First-principles data

With r2SCAN, we obtain for the (101) surface of BaLa2In2O7 [P42/mnm] (ending in LaO2 over InO, from the bulk band edges) a surface ionization energy of 3.83 eV.

Calculations on the monoclinic MgCd2Te3 (010) surface [Cc] (terminated by MgCdTe2 over Cd2Te2, from the bulk band edges) with r2SCAN+rVV10 yield a surface ionization energy of 5.70 eV.

Calculations on the (011) surface of TlPbI3 [Cmcm] (ending in I over I and I, from the bulk band edges) with r2SCAN+rVV10 yield a surface ionization energy of 6.38 eV.

Calculations on the (01-12) surface of SrBeO2 [P3121] with r2SCAN yield a surface ionization energy of 4.78 eV.

With r2SCAN, we obtain for the marcasite iron(II) disulfide (101) surface [Pnnm] (terminated by S over Fe, from the bulk band edges) a surface ionization energy of 5.15 eV.

With r2SCAN, we obtain for the orthorhombic BaMgCdTe3 (001) surface [Cmcm] a surface ionization energy of 5.28 eV.

With r2SCAN, we obtain for the (101) surface of Cs2LaF5 [Pnma] a surface ionization energy of 6.88 eV.

With r2SCAN+rVV10, we obtain for the (11-20) surface of Rb2Se2 [P-62m] (ending in 2 Rb over Rb and 6 Se, from the bulk band edges) a surface ionization energy of 3.00 eV.

Calculations on the monoclinic Al(OH)2Br·2H2O (110) surface [C2/c] (terminated by H over Br, from the bulk band edges) with r2SCAN+rVV10 yield a surface ionization energy of 7.87 eV.

With r2SCAN, we obtain for the M'-type dysprosium tantalate (001) surface (terminated by O over O and DyTa, from the bulk band edges) (remark: 4f levels left out) a surface ionization energy of 7.91 eV.

With HSE06, we obtain for the orthorhombic Ba3PtS2 (010) surface [Immm] (terminated by Ba3PtS2 over Ba3PtS2, from the bulk band edges) a surface ionization energy of 4.48 eV.

Calculations on the (10-1) surface of La2GaN3 [C2/c] (ending in LaGa over LaN2, from the bulk band edges) with r2SCAN yield a surface ionization energy of 3.36 eV.